Computed values

## RbGd2AgS4 (space group No. 63)
r2SCAN+rVV10 results
average Bader volume of Rb: 25.4 Å^3
average Bader volume of Ag: 19.2 Å^3
average Bader volume of Gd: 17.0 Å^3
average Bader volume of S: 29.8 Å^3

## Hf6IrSn2 (space group No. 189)
r²SCAN results
average Bader volume of Hf: 17.7 Å^3
average Bader volume of Ir: 27.2 Å^3
average Bader volume of Sn: 28.7 Å^3

## Sc11Mg9Rh4 (space group No. 65)
r²SCAN results
average Bader volume of Sc: 15.3 Å^3
average Bader volume of Mg: 19.7 Å^3
average Bader volume of Rh: 36.6 Å^3

## La5Ni2Cu5 (space group C2/m)
r²SCAN results
average Bader volume of La: 23.9 Å^3
average Bader volume of Ni: 18.6 Å^3
average Bader volume of Cu: 22.2 Å^3

## La3B4 (space group No. 71)
r²SCAN results
average Bader volume of La: 28.1 Å^3
average Bader volume of B: 13.4 Å^3

## Pt5AuZn2 (space group No. 55)
r²SCAN results
average Bader volume of Pt: 16.8 Å^3
average Bader volume of Au: 16.8 Å^3
average Bader volume of Zn: 10.0 Å^3

## Ti5Zn3 (space group P4/mmm)
r²SCAN results
average Bader volume of Ti: 13.3 Å^3
average Bader volume of Zn: 19.3 Å^3

## W2Fe3Pt4 (space group No. 12)
r²SCAN results
average Bader volume of W: 13.9 Å^3
average Bader volume of Fe: 10.4 Å^3
average Bader volume of Pt: 17.3 Å^3

## AgAu3Ga (space group No. 11)
r²SCAN results
average Bader volume of Ag: 15.8 Å^3
average Bader volume of Au: 19.6 Å^3
average Bader volume of Ga: 12.7 Å^3

## AcP2 (space group No. 9)
r2SCAN+rVV10 results
average Bader volume of Ac: 24.5 Å^3
average Bader volume of P: 25.5 Å^3

## Sc2MgHf (space group R-3m)
r²SCAN results
average Bader volume of Sc: 17.5 Å^3
average Bader volume of Mg: 28.0 Å^3
average Bader volume of Hf: 31.8 Å^3

## Zr3RuO (space group No. 63)
r²SCAN results
average Bader volume of Zr: 15.4 Å^3
average Bader volume of Ru: 26.7 Å^3
average Bader volume of O: 11.1 Å^3

## TaCoAs (space group No. 189)
r²SCAN results
average Bader volume of Ta: 13.7 Å^3
average Bader volume of Co: 11.6 Å^3
average Bader volume of As: 16.2 Å^3

## Ti3MnAl2 (space group No. 65)
r²SCAN results
average Bader volume of Ti: 11.6 Å^3
average Bader volume of Mn: 18.1 Å^3
average Bader volume of Al: 18.5 Å^3

## Sr4IrGa3 (space group No. 25)
r²SCAN results
average Bader volume of Sr: 22.8 Å^3
average Bader volume of Ir: 39.8 Å^3
average Bader volume of Ga: 35.4 Å^3

## Y4Mg3Bi (space group No. 166)
r²SCAN results
average Bader volume of Y: 22.5 Å^3
average Bader volume of Mg: 28.2 Å^3
average Bader volume of Bi: 45.3 Å^3

## RbAl(SO4)2 (space group No. 164)
r²SCAN results
average Bader volume of Rb: 26.0 Å^3
average Bader volume of Al: 3.1 Å^3
average Bader volume of S: 3.4 Å^3
average Bader volume of O: 15.8 Å^3

## Y6Te5S (space group No. 12)
r2SCAN+rVV10 results
average Bader volume of Y: 17.1 Å^3
average Bader volume of Te: 40.2 Å^3
average Bader volume of S: 29.0 Å^3

## YRhIrSi2 (space group I-4m2)
r²SCAN results
average Bader volume of Y: 14.5 Å^3
average Bader volume of Rh: 18.4 Å^3
average Bader volume of Ir: 22.4 Å^3
average Bader volume of Si: 13.2 Å^3

## Ti6C3ON2 (space group No. 12)
r²SCAN results
average Bader volume of Ti: 7.8 Å^3
average Bader volume of C: 12.2 Å^3
average Bader volume of O: 11.0 Å^3
average Bader volume of N: 11.7 Å^3

## Mn2PdTe6 (space group P-31m)
r2SCAN+rVV10 results
average Bader volume of Mn: 12.5 Å^3
average Bader volume of Pd: 18.0 Å^3
average Bader volume of Te: 31.4 Å^3

## VMoNiIr (space group No. 47)
r²SCAN results
average Bader volume of V: 9.3 Å^3
average Bader volume of Mo: 13.7 Å^3
average Bader volume of Ni: 11.6 Å^3
average Bader volume of Ir: 18.3 Å^3

## CsFePuCl6 (space group No. 5)
r2SCAN+U results
average Bader volume of Cs: 39.7 Å^3
average Bader volume of Fe: 11.2 Å^3
average Bader volume of Pu: 20.7 Å^3
average Bader volume of Cl: 33.7 Å^3

## HfPd7Ge2 (space group No. 139)
r²SCAN results
average Bader volume of Hf: 12.5 Å^3
average Bader volume of Pd: 17.5 Å^3
average Bader volume of Ge: 13.2 Å^3

## Ba2FeNbO6 (space group P63/mmc)
r2SCAN+U results
average Bader volume of Ba: 21.7 Å^3
average Bader volume of Fe: 7.6 Å^3
average Bader volume of Nb: 8.9 Å^3
average Bader volume of O: 13.0 Å^3

## NiNbO4 (space group No. 109)
r2SCAN+U results
average Bader volume of Ni: 7.6 Å^3
average Bader volume of Nb: 8.9 Å^3
average Bader volume of O: 12.0 Å^3

## LaPdGe (space group No. 187)
r²SCAN results
average Bader volume of La: 21.8 Å^3
average Bader volume of Pd: 23.3 Å^3
average Bader volume of Ge: 23.0 Å^3

## C7H10N6O8S (space group No. 2)
r2SCAN+rVV10 results
average Bader volume of C: 8.4 Å^3
average Bader volume of H: 2.8 Å^3
average Bader volume of O: 15.7 Å^3
average Bader volume of N: 9.8 Å^3
average Bader volume of S: 30.2 Å^3

## Mn3Ga (space group No. 225)
r²SCAN results
average Bader volume of Mn: 13.7 Å^3
average Bader volume of Ga: 17.3 Å^3

## BaSr2Ir (space group No. 8)
r2SCAN+rVV10 results
average Bader volume of Ba: 43.0 Å^3
average Bader volume of Sr: 42.3 Å^3
average Bader volume of Ir: 49.3 Å^3

## Ce2PH2Cl (space group No. 164)
r²SCAN results
average Bader volume of Ce: 20.0 Å^3
average Bader volume of P: 27.1 Å^3
average Bader volume of H: 8.4 Å^3
average Bader volume of Cl: 26.1 Å^3

## Ca4GeBr5 (space group No. 12)
r2SCAN+rVV10 results
average Bader volume of Ca: 14.3 Å^3
average Bader volume of Ge: 42.5 Å^3
average Bader volume of Br: 41.2 Å^3